DFT results

| Formula | Symmetry | Functional | Result |
|---|---|---|---|
| rhombohedral Co2Sn3 | R-3c | r2SCAN meta-GGA | energy above hull 152 meV/atom; cohesive energy 3.69 eV/atom; states at Fermi level 0.40 per eV per atom; unenhanced Sommerfeld coefficient 4.70 mJ/(mol K²); density 8.12 g/cm³; formation energy with spin-orbit coupling 0.153 eV/atom |
| Au8AlGe2 | Immm | r2SCAN meta-GGA | energy above hull 102 meV/atom; cohesive energy 3.52 eV/atom; states at Fermi level 0.28 per eV per atom; unenhanced Sommerfeld coefficient 7.3 mJ/(mol K²); density 14.55 g/cm³; formation energy with spin-orbit coupling -0.001 eV/atom |
| BaAgF4 | Cmcm | r2SCAN meta-GGA | energy above hull 64 meV/atom; cohesive energy 4.10 eV/atom; states at Fermi level 0.26 per eV per atom; unenhanced Sommerfeld coefficient 3.60 mJ/(mol K²); density 5.26 g/cm³ |
| MgAgAl4 | C2/m | r2SCAN meta-GGA | energy above hull 108 meV/atom; cohesive energy 3.13 eV/atom; states at Fermi level 0.32 per eV per atom; unenhanced Sommerfeld coefficient 4.62 mJ/(mol K²); density 3.89 g/cm³ |
| tetragonal Ni5AlAs | P4/mmm | r2SCAN meta-GGA | energy above hull 0.0 meV/atom; cohesive energy 4.62 eV/atom; states at Fermi level 0.15 per eV per atom; unenhanced Sommerfeld coefficient 2.45 mJ/(mol K²); density 7.92 g/cm³ |
| ZrPd8Al2 | Immm | r2SCAN meta-GGA | energy above hull 55 meV/atom; cohesive energy 4.87 eV/atom; states at Fermi level 0.35 per eV per atom; unenhanced Sommerfeld coefficient 9.0 mJ/(mol K²); density 9.71 g/cm³ |
| monoclinic Ca5Al2Sn5 | C2/m | r2SCAN meta-GGA | energy above hull 73 meV/atom; cohesive energy 3.38 eV/atom; states at Fermi level 0.18 per eV per atom; unenhanced Sommerfeld coefficient 5.0 mJ/(mol K²); density 4.30 g/cm³; formation energy with spin-orbit coupling -0.555 eV/atom |
| triclinic K3CdF6 | P-1 | r2SCAN meta-GGA | energy above hull 28 meV/atom; cohesive energy 3.42 eV/atom; states at Fermi level 0.56 per eV per atom; unenhanced Sommerfeld coefficient 13.1 mJ/(mol K²); density 3.20 g/cm³ |
| orthorhombic Co2Ir3Pt2 | Cmmm | r2SCAN meta-GGA | energy above hull 81 meV/atom; cohesive energy 6.02 eV/atom; states at Fermi level 0.91 per eV per atom; unenhanced Sommerfeld coefficient 15.05 mJ/(mol K²); density 18.54 g/cm³; formation energy with spin-orbit coupling 0.004 eV/atom |
| orthorhombic Fe3Co | Cmmm | r2SCAN meta-GGA | energy above hull 51 meV/atom; cohesive energy 4.76 eV/atom; states at Fermi level 0.42 per eV per atom; unenhanced Sommerfeld coefficient 3.96 mJ/(mol K²); density 8.18 g/cm³ |
| orthorhombic YZrCu3 | Cmcm | r2SCAN meta-GGA | energy above hull 33 meV/atom; cohesive energy 4.48 eV/atom; states at Fermi level 0.70 per eV per atom; unenhanced Sommerfeld coefficient 8.30 mJ/(mol K²); density 6.91 g/cm³ |
| rhombohedral Pr7AlBr12 | R-3 | r2SCAN+rVV10 | energy above hull 36 meV/atom; states at Fermi level 0.42 per eV per atom; unenhanced Sommerfeld coefficient 19.6 mJ/(mol K²); density 4.86 g/cm³ |